We ran r2SCAN+U on NiFeGaO4 (space group P4_122) and found that its electric field gradient Vzz at Ni is 0.48 ×10²¹ V/m², its EFG asymmetry parameter η at the Ni site is 0.66, its modulus of the nickel nuclear quadrupole coupling e²Qq/h is 1.86 MHz, its highest-frequency Ni NQR line is 0.995 MHz, its electric field gradient Vzz at Fe is 1.53 ×10²¹ V/m² and its EFG asymmetry parameter η at the Fe site is 0.51.
When electron transport in 6R-calcium disilicide (space group R-3m) is calculated with HSE06 + SOC, the Seebeck coefficient at 900 K and a carrier concentration of 1e+18 cm⁻³ is -28 uV/K, the Seebeck coefficient at 900 K and a carrier concentration of 1e+19 cm⁻³ is -28 uV/K, the Seebeck coefficient at 900 K and a carrier concentration of 1e+20 cm⁻³ is -28 uV/K and the Seebeck coefficient at 900 K and a carrier concentration of 1e+21 cm⁻³ is -24 uV/K.
When CoCrWO6 (space group P4_2nm) (evaluated at temperature T = 600 K) is calculated with r2SCAN+U, the third-order force as a percentage of the second-order force for classical thermal displacements is 20, the percentage contribution of four-phonon processes to the scattering of heat-carrying phonons is 6 and the percentage of κ_lat carried by phonon coherences is 5.
When C3H10Cu2N14 (space group P-1) is calculated with HSE, the calculated E_gap is 2.57 eV.
We ran r2SCAN+U+rVV10 on RbCoVCl6 (space group C2) and found that its effective density of states in the valence band at 300 K is 2.2e+20 cm⁻³, its energy separation to the next valence band of the same spin is 0.05 eV and its energy separation between the spin-up and spin-down valence-band maxima is 0.52 eV.
We ran r²SCAN on CuScS2 (space group Pnma) and found that its upper limit of the phonon spectrum is 397 1/cm, its highest long-wavelength LO phonon frequency ωLO is 397 1/cm, its phonon band centre is 205 1/cm, its Debye temperature ΘD based on the mean phonon frequency ⟨ω⟩ is 393 K, its largest phonon band gap is 0 1/cm and its ZPVE is 38.1 meV per atom.
When Sc8RuPd5CuHg (space group P4/nmm) is calculated with r²SCAN, the largest atom-resolved magnetic moment is 0.41 μB, the magnetization is 0.03 T, the absolute DOS spin polarization at EF is 4 % and the E(lowest non-FM order) − E(FM) is 8.4 meV per magnetic atom.
We ran TM on Co2Zn2Ge (space group P-3m1) and found that its near-Fermi-level density of states (DOS, window half-width ≈ 0.2 eV) is 0.617 states/eV per atom.
We ran r2SCAN + SOC on La2CdPtO6 (space group P2_1/c) and found that its magnitude of the valence-band spin splitting is 0.00 meV, its linear spin-splitting coefficient for holes is 0.00 eV Å, its spin splitting of the conduction band is 0.00 meV and its linear spin-splitting coefficient of the conduction band is 0.00 eV Å.
We ran HSEsol on monoclinic zirconium oxide (space group P2_1/c) and found that its C33 is 268 GPa, its C44 is 96.9 GPa and its C66 is 141 GPa.
We ran r2SCAN+rVV10 on CsNiUTe3 (space group Cmcm) and found that its maximum integrated spin magnetization within an atomic sphere is 2.19 μB and its min E(other magnetic orders) − min E(altermagnetic orders) is -35 meV per magnetic atom.
When Tl2(SeO3)3 (space group P21/c) is calculated with r2SCAN+rVV10, the monolayer thickness excluding van der Waals radii is 7.74 Å, the bulk interlayer spacing is 8.29 Å and the minimum interlayer atom–atom distance is 2.89 Å.
When AgMgPt2O6 (space group Cmmm) (evaluated at temperature T = 300 K) is calculated with r²SCAN, the lattice thermal conductivity κL in the a direction is 16 W/m-K, the κL along b is 9.8 W/m-K and the LTC along the c-axis is 28 W/m-K.
When LaScAu2Ga2 (space group P-3m1) is calculated with r²SCAN, the number of 5d electrons per lanthanum atom in filled states is 2.0, the centroid of the occupied La 5d PDOS (EF = 0) is -2.33 eV, the number of 4f electrons per lanthanum atom in filled states is 0.2, the centroid of the occupied La 4f PDOS (EF = 0) is -1.69 eV, the number of 3d electrons per scandium atom in filled states is 1.8 and the centroid of the occupied Sc 3d PDOS (EF = 0) is -2.33 eV.
When Ba2MgSeO6 (space group Fm-3m) is calculated with r2SCAN shifted to the HSE06 gap, the direct optical absorption coefficient α at λ = 589 nm is 0.00 per μm and the ideal solar cell efficiency for a 0.5 μm thick absorber with direct absorption only is 3.1 %.
We ran r²SCAN on nantokite (cuprous chloride) and found that its shear modulus is 9 GPa and its modulus of elasticity in tension is 26 GPa. Measurements on it find a shear modulus of 8.9 GPa and a Young's modulus of 24.8 GPa.